Simulation summary

Task: estimate the SevenNet-0 (machine-learned potential) result for tetragonal SnZr3La2K2O12 (I4mm).
Answer: unit cell volume 576.0 Å³ and number of atoms in the cell 40

Q: What does DFT (r2SCAN) give for orthorhombic LiF (lithium fluoride) (Pnma)?
A: The unit-cell volume is 167.4 Å³, the number of atoms in the cell is 16 and the volume per atom is 10.46 Å³.

Task: estimate the DFT-PBEsol result for Ga5InP4Sb2 (Pmm2).
Answer: cell volume 282.7 Å³ and number of atoms in the cell 12

Q: What does PET-OMat-S (machine-learned potential) give for rhombohedral Mn-Zn compound Mn3Zn (R-3m)?
A: The unit cell volume (hexagonal axes) is 140.0 Å³ and the number of formula units Z is 3.

Q: What does DFT (r2SCAN) give for Pt (platinum)?
A: The conventional cell volume (4 atoms) is 61.32 Å³.

Q: What does r2SCAN+rVV10 give for triclinic C8H6ClN3O (P-1)?
A: The unit cell volume is 386.8 Å³ and the number of formula units Z is 2.

Q: What does r2SCAN+D4 give for orthorhombic Ca4AsPF2 (Pmm2)?
A: The unit cell volume is 172.6 Å³, the number of atoms in the cell is 8 and the volume per atom is 21.57 Å³.

Q: What does r2SCAN+rVV10 give for triclinic TcIn30CdSe40S8 (P1)?
A: The cell volume V is 1997 Å³ and the number of formula units Z is 1.